DFT results

Within r2SCAN meta-GGA, Li₃Ca₂NbO₆ (space group C2/m, No. 12) is found to have a volume of the conventional unit cell (Z = 2) of 273.8 Å³.